Calculated properties

1. PtCr in Pmma: TM (remark: not the ground state; doubtful) volume of the unit cell (4 atoms) 52.25 Å³
2. FeCoPd4Pt10 in C2/m: PBEsol volume of the unit cell (32 atoms) 473.5 Å³, volume per atom 14.80 Å³
3. columbite-type V₂ZnO₆: r2SCAN+rVV10 volume of the unit cell 357.1 Å³, number of formula units Z 4, volume per atom 9.920 Å³
4. Mg2BeHg9S6Te6 in Cm: PBEsol volume of the unit cell (48 atoms) 1359 Å³
5. CrAl3Ga in R-3m: r2SCAN volume of the unit cell (hexagonal axes, 15 atoms) 269.4 Å³
6. hexagonal SnTi₃: PET-MAD-S 1.6 (machine-learned potential) volume of the unit cell 143.8 Å³, number of formula units Z 2, volume per atom 17.98 Å³
7. Al₆CoCe in P4/mmm: r2SCAN volume of the unit cell (Z = 1) 144.8 Å³
8. Co3NiH4 in Pm-3m: PET-OMat-S (machine-learned potential) volume of the unit cell 50.90 Å³, number of formula units Z 1
9. Al₃Ag₅ in C2/m: PET-OMat-S (machine-learned potential) volume of the unit cell 271.0 Å³, number of atoms in the cell 16
10. rock-salt SnSe: PBE volume of the unit cell 222.6 Å³, number of atoms in the cell 8, volume per atom 27.83 Å³
11. LiSrAs in P6₃/mmc: PBEsol volume of the unit cell 138.2 Å³, number of formula units Z 2
12. AlAg in P2₁3: r2SCAN volume of the unit cell (Z = 4) 132.8 Å³
13. Hf₅Ba₆S₁₆ in I4/mmm: r2SCAN+rVV10 volume of the unit cell 1366 Å³, number of atoms in the cell 54, volume per atom 25.29 Å³
14. NiRuGe₄ in R-3m: PET-OMat-S (machine-learned potential) volume of the unit cell (hexagonal axes, Z = 3) 298.3 Å³, volume per atom 16.57 Å³
15. CsKF2 in R-3m: PET-MAD-S 1.6 (machine-learned potential) volume of the unit cell (hexagonal axes) 272.3 Å³, number of atoms in the cell 12
16. PdScY₂O in P4/mmm: r2SCAN volume of the unit cell 96.20 Å³, number of formula units Z 1, volume per atom 19.24 Å³
17. Ta₂NF₇ in C2/m: HSE06 volume of the unit cell 302.6 Å³, number of atoms in the cell 20, volume per atom 15.13 Å³
18. Sc₅CuS₈ in F-43m: HSE06 volume of the unit cell 1189 Å³, number of atoms in the cell 56
19. Al₈P₅Bi₃ in Amm2: PBEsol volume of the unit cell (32 atoms) 772.5 Å³, volume per atom 24.14 Å³
20. ZnO in R3m: rigid-ion Morse (force field) volume of the unit cell (hexagonal axes, 30 atoms) 349.2 Å³, volume per atom 11.64 Å³
21. La₈P₃Se₅ in R-3m: r2SCAN+rVV10 volume of the unit cell (hexagonal axes, Z = 3) 1342 Å³, volume per atom 27.96 Å³
22. Mo₃Nb₂Hf in Cmmm: LDA volume of the unit cell 197.2 Å³, number of atoms in the cell 12
23. RbCsO₂ in Imm2: PBEsol volume of the unit cell 189.1 Å³, number of atoms in the cell 8
24. Ni₈LiO₉ in R-3: r2SCAN volume of the unit cell (hexagonal axes) 478.4 Å³, number of formula units Z 3